Simulation summary

B1WC predicts that CuTlSe2 in I-42d has a cell volume V of 396.1 Å³, a number of atoms in the cell of 16 and a volume per atom of 24.75 Å³. r2SCAN+U gives Mn₄O₁₂P₃ in P1̄, No. 2 a unit cell volume of 502.7 Å³, a number of formula units Z of 2 and a volume per atom of 13.23 Å³. DFT (r2SCAN) gives Ge₃Sc in Cmcm, No. 63 a conventional cell volume of 295.5 Å³ and a number of formula units Z of 4. r2SCANh predicts that Cd₂Cs₂O₃ in P2₁/m, No. 11 has a unit cell volume (14 atoms) of 306.3 Å³.